First-principles data

Calculations on SmNi4Sn2 (#140) with r2SCAN (remark: 4f moments left out) yield a magnetic moment of 0.00 μB per formula unit.
Calculations on MnFe2Si (#225) with WC (remark: other calculations of this phase find no net moment) yield a total spin moment of 3.00 μB/formula unit.
With r2SCAN, we obtain for LaRh2As2 (#129) a magnetic moment of 0.00 μB per formula unit.
Calculations on NaLiPu2Br8 (#10) with r2SCAN+rVV10 yield a total magnetic moment of 0.00 μB/formula unit.